First-principles data

crystal; symmetry; system; method; remark; result
La3MnS6; Cmc21; at 300 K; r²SCAN+rVV10; -; "phonon thermal conductivity in the a direction inside one 100 nm grain 1.2 W/m-K; single-grain lattice thermal conductivity κl (b axis, 100 nm grain) 1.1 W/m-K; κL ∥ c (within one 100 nm grain) 1.4 W/m-K"
orthorhombic ScInS3; Cmc21, No. 36; for T = 600 K; r²SCAN+rVV10; -; "phonon thermal conductivity in the a direction inside one 100 nm grain 2.8 W/m-K; single-grain lattice thermal conductivity κl (b axis, 100 nm grain) 0.45 W/m-K; κL ∥ c (within one 100 nm grain) 2.0 W/m-K"
monoclinic AgAsO4; C2/c, No. 15; for T = 300 K; DFT-r2SCAN; -; "phonon thermal conductivity in the a direction inside one 100 nm grain 8.5 W/m-K; single-grain lattice thermal conductivity κl (b axis, 100 nm grain) 2.7 W/m-K; κL ∥ c (within one 100 nm grain) 7.1 W/m-K"
hexagonal NaSm3GeS7; P63, No. 173; for T = 300 K; DFT-r2SCAN; -; "phonon thermal conductivity in the a direction inside one 100 nm grain 1.2 W/m-K; single-grain lattice thermal conductivity κl (b axis, 100 nm grain) 1.2 W/m-K; κL ∥ c (within one 100 nm grain) 1.8 W/m-K"
rhombohedral AlGeS; R-3m, No. 166; for T = 600 K; r²SCAN+rVV10; -; "phonon thermal conductivity in the a direction inside one 100 nm grain 9.4 W/m-K; single-grain lattice thermal conductivity κl (b axis, 100 nm grain) 9.4 W/m-K; κL ∥ c (within one 100 nm grain) 0.76 W/m-K"
SrSnTeO6; P312; at 600 K; DFT-r2SCAN; -; "phonon thermal conductivity in the a direction inside one 100 nm grain 3.8 W/m-K; single-grain lattice thermal conductivity κl (b axis, 100 nm grain) 3.8 W/m-K; κL ∥ c (within one 100 nm grain) 1.8 W/m-K"
monoclinic Cs3AlTe3; P21/c, No. 14; for T = 300 K; r²SCAN+rVV10; -; "phonon thermal conductivity in the a direction inside one 100 nm grain 0.22 W/m-K; single-grain lattice thermal conductivity κl (b axis, 100 nm grain) 0.17 W/m-K; κL ∥ c (within one 100 nm grain) 0.23 W/m-K"
monoclinic Pd2GeO6; C2/m, No. 12; for T = 300 K; r²SCAN+rVV10; -; "phonon thermal conductivity in the a direction inside one 100 nm grain 23 W/m-K; single-grain lattice thermal conductivity κl (b axis, 100 nm grain) 49 W/m-K; κL ∥ c (within one 100 nm grain) 19 W/m-K"
Ba6Sc2W3O18; R-3m; at 300 K; DFT-r2SCAN; -; "phonon thermal conductivity in the a direction inside one 100 nm grain 2.9 W/m-K; single-grain lattice thermal conductivity κl (b axis, 100 nm grain) 2.9 W/m-K; κL ∥ c (within one 100 nm grain) 2.0 W/m-K"
VBr3; P-1; at 600 K; r²SCAN+U+rVV10; -; "phonon thermal conductivity in the a direction inside one 100 nm grain 1.3 W/m-K; single-grain lattice thermal conductivity κl (b axis, 100 nm grain) 1.2 W/m-K; κL ∥ c (within one 100 nm grain) 0.54 W/m-K"
hexagonal CsGa3(SeO3)2F6; P63mc, No. 186; for T = 600 K; DFT-r2SCAN; -; "phonon thermal conductivity in the a direction inside one 100 nm grain 1.5 W/m-K; single-grain lattice thermal conductivity κl (b axis, 100 nm grain) 1.5 W/m-K; κL ∥ c (within one 100 nm grain) 0.59 W/m-K"
orthorhombic SrTm2O4; Pnma, No. 62; for T = 600 K; DFT-r2SCAN; -; "phonon thermal conductivity in the a direction inside one 100 nm grain 1.8 W/m-K; single-grain lattice thermal conductivity κl (b axis, 100 nm grain) 4.0 W/m-K; κL ∥ c (within one 100 nm grain) 1.7 W/m-K"
rhombohedral ScP2S6; R3, No. 146; for T = 600 K; r²SCAN+rVV10; "metallic, and in good metals electrons carry most of the heat; the lattice part leaves out scattering by electrons, so may be too high"; "phonon thermal conductivity in the a direction inside one 100 nm grain 1.6 W/m-K; single-grain lattice thermal conductivity κl (b axis, 100 nm grain) 1.6 W/m-K; κL ∥ c (within one 100 nm grain) 0.53 W/m-K"
NdAlGe2O7; P21/c; at 300 K; DFT-r2SCAN; -; "phonon thermal conductivity in the a direction inside one 100 nm grain 3.5 W/m-K; single-grain lattice thermal conductivity κl (b axis, 100 nm grain) 4.6 W/m-K; κL ∥ c (within one 100 nm grain) 3.4 W/m-K"
Er(OH)2Cl; P21/m; at 300 K; r²SCAN+rVV10; -; "phonon thermal conductivity in the a direction inside one 100 nm grain 3.5 W/m-K; single-grain lattice thermal conductivity κl (b axis, 100 nm grain) 6.2 W/m-K"
CoBr2; P-3m1; at 300 K; r²SCAN+U+rVV10; -; "phonon thermal conductivity in the a direction inside one 100 nm grain 4.0 W/m-K; single-grain lattice thermal conductivity κl (b axis, 100 nm grain) 4.0 W/m-K; κL ∥ c (within one 100 nm grain) 0.51 W/m-K"
CuPt-type InGaAs2; -; for T = 600 K; r²SCAN+rVV10; -; "phonon thermal conductivity in the a direction inside one 100 nm grain 5.2 W/m-K; single-grain lattice thermal conductivity κl (b axis, 100 nm grain) 5.2 W/m-K; κL ∥ c (within one 100 nm grain) 4.0 W/m-K"
monoclinic CaMgF4; C2/c, No. 15; for T = 300 K; DFT-r2SCAN; -; "phonon thermal conductivity in the a direction inside one 100 nm grain 4.1 W/m-K; single-grain lattice thermal conductivity κl (b axis, 100 nm grain) 2.9 W/m-K; κL ∥ c (within one 100 nm grain) 4.0 W/m-K"
triclinic AuSeO3; P-1, No. 2; for T = 300 K; r²SCAN+rVV10; -; "phonon thermal conductivity in the a direction inside one 100 nm grain 3.8 W/m-K; single-grain lattice thermal conductivity κl (b axis, 100 nm grain) 1.3 W/m-K; κL ∥ c (within one 100 nm grain) 2.7 W/m-K"
LuMoO4; C2/c; at 300 K; r²SCAN+U; -; "phonon thermal conductivity in the a direction inside one 100 nm grain 4.4 W/m-K; single-grain lattice thermal conductivity κl (b axis, 100 nm grain) 3.4 W/m-K; κL ∥ c (within one 100 nm grain) 4.4 W/m-K"
Li2CdGeS4; Pmn21; at 300 K; DFT-r2SCAN; -; "phonon thermal conductivity in the a direction inside one 100 nm grain 3.4 W/m-K; single-grain lattice thermal conductivity κl (b axis, 100 nm grain) 1.5 W/m-K; κL ∥ c (within one 100 nm grain) 2.5 W/m-K"
BaBiO2I; Cmcm; at 600 K; DFT-r2SCAN; -; "phonon thermal conductivity in the a direction inside one 100 nm grain 1.2 W/m-K; single-grain lattice thermal conductivity κl (b axis, 100 nm grain) 0.38 W/m-K; κL ∥ c (within one 100 nm grain) 2.0 W/m-K"
NaTmGeO4; Pnma; at 600 K; DFT-r2SCAN; -; "phonon thermal conductivity in the a direction inside one 100 nm grain 1.8 W/m-K; single-grain lattice thermal conductivity κl (b axis, 100 nm grain) 2.6 W/m-K; κL ∥ c (within one 100 nm grain) 1.9 W/m-K"
orthorhombic BaSrMgBi2; Cmc21, No. 36; for T = 600 K; r²SCAN+rVV10; -; "phonon thermal conductivity in the a direction inside one 100 nm grain 0.84 W/m-K; single-grain lattice thermal conductivity κl (b axis, 100 nm grain) 0.54 W/m-K; κL ∥ c (within one 100 nm grain) 0.49 W/m-K"
Li6Sr3Nb2O11; Pmma; at 300 K; DFT-r2SCAN; -; "phonon thermal conductivity in the a direction inside one 100 nm grain 2.2 W/m-K; single-grain lattice thermal conductivity κl (b axis, 100 nm grain) 1.9 W/m-K; κL ∥ c (within one 100 nm grain) 1.8 W/m-K"
tetragonal CuGa2AsS2; I-4m2, No. 119; for T = 600 K; DFT-r2SCAN; -; "phonon thermal conductivity in the a direction inside one 100 nm grain 3.0 W/m-K; single-grain lattice thermal conductivity κl (b axis, 100 nm grain) 3.0 W/m-K; κL ∥ c (within one 100 nm grain) 1.6 W/m-K"
monoclinic samarium oxymolybdate; -; for T = 600 K; DFT-r2SCAN; -; "phonon thermal conductivity in the a direction inside one 100 nm grain 1.6 W/m-K; single-grain lattice thermal conductivity κl (b axis, 100 nm grain) 1.4 W/m-K; κL ∥ c (within one 100 nm grain) 1.8 W/m-K"
rhombohedral MnGe(BO3)2; R-3, No. 148; for T = 600 K; r²SCAN+U; -; "phonon thermal conductivity in the a direction inside one 100 nm grain 5.7 W/m-K; single-grain lattice thermal conductivity κl (b axis, 100 nm grain) 5.7 W/m-K; κL ∥ c (within one 100 nm grain) 3.2 W/m-K"
monoclinic TaSe3 (tantalum triselenide); P21/m, No. 11; for T = 300 K; r²SCAN+rVV10; "metallic, and in good metals electrons carry most of the heat; the lattice part leaves out scattering by electrons, so may be too high"; "phonon thermal conductivity in the a direction inside one 100 nm grain 1.3 W/m-K; single-grain lattice thermal conductivity κl (b axis, 100 nm grain) 7.8 W/m-K; κL ∥ c (within one 100 nm grain) 1.3 W/m-K"
orthorhombic NaCdSb; Pnma, No. 62; for T = 300 K; r²SCAN+rVV10; -; "phonon thermal conductivity in the a direction inside one 100 nm grain 0.56 W/m-K; single-grain lattice thermal conductivity κl (b axis, 100 nm grain) 0.88 W/m-K; κL ∥ c (within one 100 nm grain) 0.99 W/m-K"
tetragonal Ba2NiO4; I4/mmm, No. 139; for T = 300 K; r²SCAN+U; "metallic, and in good metals electrons carry most of the heat; the lattice part leaves out scattering by electrons, so may be too high"; "phonon thermal conductivity in the a direction inside one 100 nm grain 4.0 W/m-K; single-grain lattice thermal conductivity κl (b axis, 100 nm grain) 4.0 W/m-K; κL ∥ c (within one 100 nm grain) 2.0 W/m-K"
BaGa2O4; P63; at 300 K; DFT-r2SCAN; -; "phonon thermal conductivity in the a direction inside one 100 nm grain 0.95 W/m-K; single-grain lattice thermal conductivity κl (b axis, 100 nm grain) 0.95 W/m-K; κL ∥ c (within one 100 nm grain) 1.3 W/m-K"